Simulation summary

Q: What does DFT (r2SCAN) give for AlPtNb2 in P4/mmm?
A: The formation energy is -0.6 eV per atom.

Q: What does DFT (r2SCAN) give for Ag2Sr3Ba in C2/m?
A: The formation energy is -0.2 eV per atom.

Q: What does DFT (r2SCAN) give for Co2SnP in Pmmn?
A: The formation energy is -0.3 eV per atom.

Q: What does DFT-PBEsol give for SnCdLi2 in F-43m?
A: The formation energy is -0.4 eV per atom.

Q: What does SevenNet-l3i5 (machine-learned potential) give for VLiTe2 in P-3m1?
A: The formation energy is -0.4 eV per atom.

Task: estimate the DFT (r2SCAN) result for Ba2CaP2O8 in C2/m.
Answer: formation energy -3.1 eV per atom

In the lab, AsS (realgar, P21/c) shows a formation enthalpy of -30.9 kJ/mol (298.15 K).
Q: What does HSE06+D3(BJ) give for arsenic monosulfide in P63mc (remark: doubtful: it includes the strain energy of another functional's geometry)?
A: The formation energy is 0.5 eV per atom.

Q: What does DFT (r2SCAN) give for Ti2GeSi3 in Amm2?
A: The formation energy is -0.5 eV per atom.

Task: estimate the DFT (LDA) result for Ga3In2SbAs4 in R3m.
Answer: formation energy -0.2 eV per atom

Task: estimate the r2SCANh result for Sn2Rb2Te3 in P21/c.
Answer: formation energy -0.7 eV per atom

Experiment gives AgInSe2 (I-42d) a formation enthalpy of -241.8 kJ/mol.
Task: estimate the DFT-PBEsol result for tetragonal silver indium selenide.
Answer: formation energy -0.4 eV per atom

Q: What does DFT-PBEsol give for Ni8Si in I4/mmm?
A: The formation energy is -0.2 eV per atom.

Task: estimate the DFT (r2SCAN) result for a chemically disordered alloy of Nb0.267Ta0.733N in P-6m2.
Answer: formation energy -1.3 eV per atom

Task: estimate the DFT-PBEsol result for wurtzite-derived Mg2PN3.
Answer: formation energy -1.1 eV per atom

Q: What does r2SCAN+rVV10 give for UY2K2S6 in C2/m?
A: The formation energy is -2.1 eV per atom.

Task: estimate the DFT-PBEsol result for Mg2Zn4Se3S2Te in P1.
Answer: formation energy -0.8 eV per atom

Task: estimate the r2SCAN+rVV10 result for SnFr2Te2Se in C2/m.
Answer: formation energy -0.9 eV per atom

Q: What does DFT (r2SCAN) give for Pd3Mg3Sc in R3m?
A: The formation energy is -0.6 eV per atom.

Task: estimate the DFT (r2SCAN) result for PtZnF6 in R-3.
Answer: formation energy -2.0 eV per atom

Q: What does vdW-DF2 give for InLaS2 in R3m?
A: The formation energy is -1.7 eV per atom.

Q: What does DFT (r2SCAN) give for Ag3CuNi in Cm?
A: The formation energy is 0.2 eV per atom.

Task: estimate the r2SCAN+rVV10 result for AlSiSe in R-3m.
Answer: formation energy -0.6 eV per atom

Q: What does r2SCAN+rVV10 give for AlC in P63/mmc?
A: The formation energy is -0.1 eV per atom.

Q: What does r2SCAN+rVV10 give for ZrCuTlTe3 in P21/m?
A: The formation energy is -0.7 eV per atom.